Calculated properties

r²SCAN gives Ti₅VAu₂ (P4̄m2) an unscreened plasma frequency of 1.92 eV, an RMS Fermi velocity of 1.88 ×10⁵ m/s, a ρ0λ product of 26.6 ×10⁻¹⁶ Ω m², a smallest principal plasma frequency of 1.63 eV, a largest principal plasma frequency of 2.05 eV and a product of bulk resistivity and mean free path (ρ0λ) along the optimal axis of 23.6 ×10⁻¹⁶ Ω m².
r²SCAN gives Cu₃Ga (P6₃/mmc) an absolute value of eQV_zz/h at the gallium nucleus of 1.83 MHz and a frequency of the uppermost Ga NQR line of 0.915 MHz.